Calculated properties

Calculations on In₃BiSe₆ in #11 with r2SCAN+rVV10 yield an E_above_hull of 13 meV/atom, a cohesive energy of the solid of 3.27 eV per atom, a density ρ of 6.38 g/cc and an energy of formation including the spin-orbit interaction of -0.575 eV per atom.

Calculations on Ga₃La₅Ca in #193 with r2SCAN yield a real part of the dielectric constant at a wavelength of 633 nm of -5.0 and a dielectric loss factor ε″ at 633 nm wavelength of 26.

With r2SCAN, we obtain for the (11-20) surface of Ga₂Sr₃O₆ in #148 a specific surface energy of 1.03 J/m².

With PET-MAD-S 1.6 (machine-learned potential), we obtain for InSrNaF₆ in #149 (remark: without LO-TO splitting) a maximum zone-center phonon frequency (no LO-TO splitting) of 498 cm⁻¹.

With r2SCAN, we obtain for Sc₃BiS₆ in #11 an electron DOS mass m_de of 1.9 m0, a conduction-band effective DOS at 300 K of 6.7e+19 cm⁻³, a CB1–CB2 separation of 0.12 eV, a valence-band hole effective mass of 0.98 m0, a hole DOS effective mass of 1.5 m0 and an effective density of states in the valence band at 300 K of 4.6e+19 cm⁻³.

With r2SCAN+rVV10, we obtain for MoBiO₄ in #52 an average volume per atom of 13.3 Å³/atom.

With r2SCAN, we obtain for Fr2SiO2(OH)2 in P-1 a Si-site V_zz of -4.40 ×10²¹ V/m² and a (V_xx − V_yy)/V_zz at the Si site of 0.81.

With r2SCAN with HSE06 band edges, we obtain for a Ga vacancy defect (Vac_{Ga}) in GaInO₃ II (in the growth that favours it most) a formation energy (charge +3, Fermi level at VBM) of 3.28 eV, a formation energy (charge +2, Fermi level at VBM) of 4.04 eV, a formation energy (charge +1, Fermi level at VBM) of 4.82 eV, a formation energy (charge 0, Fermi level at VBM) of 6.41 eV, a formation energy (charge -1, Fermi level at VBM) of 8.05 eV and a formation energy (charge -2, Fermi level at VBM) of 9.92 eV.

Calculations on Nb₂Ru₂C₃ in #12 (-1% biaxial strain in the (010) plane) with PBEsol yield an average volume per atom of 11.5 Å³/atom.

With a dielectric-dependent hybrid + spin-orbit coupling, we obtain for β-AlGaO3/β-AlIn0.25Ga0.75O3 on β-Ga2O3(001) (remark: this method failed a lab check: barrier for holes) a valence band step from β-AlIn₀.₂₅Ga₀.₇₅O₃ to β-AlGaO₃ of 0.0386 eV.

Calculations on AlPtMg₂Ba in #123 with r2SCAN yield an ε_2^inter(0.5 eV) of 15, an ε_2^inter(0.75 eV) of 11, an ε_2^inter(1 eV) of 15, an ε_2^inter(1.25 eV) of 15, an ε_2^inter(1.5 eV) of 16 and an ε_2^inter(2 eV) of 18.

With HSE06, we obtain for the Nb self-interstitial (Nbᵢ) in Nb₂BaO₆ in #55 (remark: further charges may be stable) a transition level ε(5+/3+) measured from the VBM of 2.85 eV, a transition level ε(5+/3+) measured down from the CBM of 1.23 eV, a transition level ε(3+/2+) measured from the VBM of 3.19 eV, a transition level ε(3+/2+) measured down from the CBM of 0.89 eV, a transition level ε(2+/+) measured from the VBM of 3.58 eV and a transition level ε(2+/+) measured down from the CBM of 0.50 eV.